DFT results

As2 Ge2 Hf1 Zr1 (P4mm), P at the As position (P$_{As}$) (5-fold site), 1 in 8 | r2SCAN+rVV10+SOC | substitution energy: -0.1 eV
Al1 Ga3 N1 P3 (Pmm2), In at the Al position (In$_{Al}$), 1 in 4 | MS0 (remark: doubtful: it includes the strain energy of another functional's geometry) | substitution energy: 1.5 eV
BGO (bismuth germanate), Ti at the Bi position (Ti$_{Bi}$), 1 in 8 | DFT-PBEsol | substitution energy: -2.4 eV
chalcopyrite copper aluminum disulfide, Ge at the Cu position (Ge$_{Cu}$), 1 in 10 | r2SCAN+D3(BJ)-ATM | substitution energy: 3.5 eV
B20 PtAl, Mn at the Pt position (Mn$_{Pt}$), 1 in 16 | PET-OMat-S (machine-learned potential) | substitution energy: 1.8 eV
Ga5P3Se3 (Pm), S substituting for Se (2-fold site), 1 in 9 | MACE-MPA-0 (machine-learned potential) | substitution energy: 0.0 eV
B1 Ga4 In1 P6 (P3m1), Ge at the P position (Ge$_{P}$) (site 5 of 6), 1 in 24 | r2SCAN+rVV10 | substitution energy: 1.8 eV
Al1 Ni8 Zr3 (Cm), Sc at the Zr position (Sc$_{Zr}$) (next to 1 Al, 12 Ni and 3 Zr), 1 in 9 | DFT (r2SCAN) | substitution energy: -0.2 eV
Al6 As4 P1 Sb1 (Pm), Te at the Sb position (Te$_{Sb}$), 1 in 4 | MACE-MPA-0 (machine-learned potential) | substitution energy: -0.6 eV
Ag2 Ge1 S1 Se2 (Cmc2$_{1}$), Si at the Ge position (Si$_{Ge}$), 1 in 6 | DFT-PBEsol | substitution energy: -0.6 eV
ordered In$_{0.2}$Ga$_{0.8}$N (Cm), Si at the Ga position (Si$_{Ga}$) (site 3 of 4), 1 in 12 | PET-OMat-S (machine-learned potential) | substitution energy: -1.1 eV
Au1 Ir2 Zn4 (Cmmm), Al at the Zn position (Al$_{Zn}$) (11-fold site), 1 in 16 | PET-OMat-S (machine-learned potential) | substitution energy: -1.0 eV
Li7 Mn5 O12 (P2/m), Ru at the Mn position (Ru$_{Mn}$) (site 1 of 3), 1 in 10 | DFT (LDA) (remark: doubtful: it includes the strain energy of another functional's geometry) | substitution energy: 2.2 eV
As2 N1 Ru2 Sr2 (C2/m), P at the As position (P$_{As}$), 1 in 8 | hybrid DFT (HSE06) (remark: doubtful: it includes the strain energy of another functional's geometry) | substitution energy: -0.3 eV
Al2 C1 Ta3 (P4$_{1}$32), Ti at the Ta position (Ti$_{Ta}$), 1 in 12 | MS-B86bl (remark: doubtful: it includes the strain energy of another functional's geometry) | substitution energy: -0.4 eV
Au1 Ga2 Mg2 (C2/m), Al at the Mg position (Al$_{Mg}$) (9-fold site), 1 in 12 | PET-MAD-S 1.6 (machine-learned potential) | substitution energy: 0.7 eV
6H-SiC (P63mc), Pd substituting for Si (site 3 of 3), 1 in 24 | mBEEF (remark: doubtful: it includes the strain energy of another functional's geometry) | substitution energy: 5.1 eV
δ-Pd2Al3 (P-3m1), Ti substituting for Pd, 1 in 18 | hybrid DFT (HSE06) | substitution energy: 3.3 eV
Bi1 Br1 Ca1 S2 (C2/m), As at the S position (As$_{S}$) (4-fold site), 1 in 12 | optB88-vdW (remark: doubtful: it includes the strain energy of another functional's geometry) | substitution energy: 2.6 eV
Ag1 Bi1 Cu4 (F$\bar{4}$3m), Pd at the Cu position (Pd$_{Cu}$), 1 in 16 | DFT (r2SCAN) | substitution energy: -0.5 eV
copper germanium telluride (Cm), Nb at the Ge position (Nb$_{Ge}$), 1 in 5 | r2SCAN+SOC (remark: doubtful: it includes the strain energy of another functional's geometry) | substitution energy: 0.1 eV
ordered Hf$_{0.8}$Zr$_{0.2}$S$_{2}$ (P$\bar{3}$m1), Ta at the Hf position (Ta$_{Hf}$) (site 2 of 2), 1 in 12 | r2SCAN+D3(BJ) | substitution energy: 2.4 eV
Li3SbS4 (I-42m), W substituting for Sb, 1 in 8 | DFT-PBEsol | substitution energy: -0.2 eV
zinc molybdate (P2/c), Ag at the Zn position (Ag$_{Zn}$), 1 in 4 | DFT-PBEsol | substitution energy: 3.5 eV